Task: estimate the the RPA on formation and cohesion (on r2SCAN's orbitals) result for S in #148.
Answer: cohesive energy by the RPA 2.69 eV per atom and formation energy by the RPA 0.04 eV per atom
Measurements on S (Fddd) find a cohesive energy of 2.8896 eV per atom (298 K). Measurements on S (monoclinic, P21/c) find a formation enthalpy of 0.297 kJ/mol (298 K, relative to orthorhombic sulfur).

Q: What does the RPA on formation and cohesion (on r2SCAN's orbitals) give for NiGa₂ in #139?
A: The cohesive energy by the RPA is 3.56 eV per atom and the formation energy by the RPA is -0.323 eV per atom.

Q: What does the RPA on formation and cohesion (on r2SCAN's orbitals) give for Ca4PdCu3 in Pmm2?
A: The cohesive energy by the RPA is 2.71 eV per atom and the formation energy by the RPA is -0.26 eV per atom.